formula	symmetry	functional	remark	result
triclinic Si₂MoWO₁₀	No. 2	B1WC	-	conventional cell volume (14 atoms) 177.2 Å³; volume per atom 12.66 Å³
orthorhombic Cu₂PtS₄	No. 74	DFT (r2SCAN)	-	conventional cell volume 480.5 Å³; number of formula units Z 4
rhombohedral LiH₃N₃C₃O₃Cl	No. 160	DFT (PBEsol)	-	conventional cell volume (hexagonal axes, 42 atoms) 491.9 Å³; volume per atom 11.71 Å³
rhombohedral LuOF	No. 166	SevenNet-l3i5 (machine-learned potential)	-	conventional cell volume (hexagonal axes) 227.4 Å³; number of atoms in the cell 18; volume per atom 12.64 Å³
Cd5SSe3Te	R3m	DFT (r2SCAN)	-	conventional cell volume (hexagonal axes, 30 atoms) 879.5 Å³
monoclinic MgPbSn₄Se₆	No. 10	MACE-MPA-0 (machine-learned potential)	-	conventional cell volume 326.8 Å³; number of atoms in the cell 12
monoclinic Cu₂VSe₃S	No. 8	rev-vdW-DF2	-	conventional cell volume 311.8 Å³; number of formula units Z 2
orthorhombic TlInTi₂S₆	No. 25	DFT (PBEsol)	-	conventional cell volume (10 atoms) 225.8 Å³
tetragonal LaYFe₂O₆	No. 123	DFT (PBE)	-	conventional cell volume 111.8 Å³; number of atoms in the cell 10
monoclinic Eu₃Fe₂O₅	No. 12	PBE+U	-	conventional cell volume (20 atoms) 297.8 Å³; volume per atom 14.89 Å³
triclinic OsNb₈Mo₃O₃₂	No. 1	hybrid DFT (HSE06)	-	conventional cell volume 610.7 Å³; number of atoms in the cell 44
cubic Co₇Sn	No. 225	BEEF-vdW	-	conventional cell volume (32 atoms) 389.5 Å³
low quartz (SiO₂)	-	DFT (PBEsol)	-	conventional cell volume (9 atoms) 116.1 Å³
trigonal ScAg₂InO₄	No. 164	DFT (LDA)	-	conventional cell volume 110.0 Å³; number of atoms in the cell 8
Hf2NbS5Te	Cm	rev-vdW-DF2	-	conventional cell volume 402.7 Å³; number of formula units Z 2; volume per atom 22.37 Å³
TaNbMoP3	P3m1	DFT (PBEsol)	-	conventional cell volume 90.26 Å³; number of formula units Z 1
SrCdO2	R-3m	PET-OMAD-S (machine-learned potential)	-	conventional cell volume (hexagonal axes, 12 atoms) 175.4 Å³
tetragonal SrMnPb₂	No. 139	DFT (r2SCAN)	not the ground state	conventional cell volume 488.0 Å³; number of formula units Z 4
Cd4HgS3Te2	R3m	Stillinger-Weber (force field)	-	conventional cell volume (hexagonal axes) 846.8 Å³; number of atoms in the cell 30
hexagonal LuIrSn	No. 189	DFT (PBE)	-	conventional cell volume 185.8 Å³; number of atoms in the cell 9; volume per atom 20.64 Å³
orthorhombic Nb₂O₃BrCl₃	No. 33	DFT (r2SCAN)	-	conventional cell volume (36 atoms) 897.1 Å³; volume per atom 24.92 Å³
tetragonal ZrAl₂Ga	No. 123	DFT (PBEsol)	-	conventional cell volume 66.98 Å³; number of atoms in the cell 4
orthorhombic CaIrZn₃	No. 63	DFT (r2SCAN)	-	conventional cell volume (Z = 4) 348.0 Å³
NiCu2Ag	P4/mmm	WC	-	conventional cell volume (4 atoms) 50.01 Å³; volume per atom 12.50 Å³
tetragonal Sr₂HfNbSe₆	No. 123	DFT (PBEsol)	-	conventional cell volume (10 atoms) 263.7 Å³
CsCl-type ZnMn	-	vdW-DF	-	conventional cell volume (2 atoms) 28.23 Å³
orthorhombic FeMnNi₃	No. 44	PET-OMat-S (machine-learned potential)	-	conventional cell volume 114.5 Å³; number of formula units Z 2
orthorhombic Pd₃Au₂Ag	No. 38	EAM (force field)	-	conventional cell volume 190.0 Å³; number of atoms in the cell 12
SnCdSe2	R-3m	PET-MAD-S 1.6 (machine-learned potential)	-	conventional cell volume (hexagonal axes, Z = 3) 301.2 Å³
rhombohedral Rh₃Sn₄	No. 166	DFT (r2SCAN)	-	conventional cell volume (hexagonal axes) 397.4 Å³; number of formula units Z 3
Ti2TaW3	P3m1	MACE-MPA-0 (machine-learned potential)	-	conventional cell volume 98.99 Å³; number of formula units Z 1; volume per atom 16.50 Å³
monoclinic SrLaVO₄	No. 9	DFT (r2SCAN)	-	conventional cell volume 376.9 Å³; number of formula units Z 4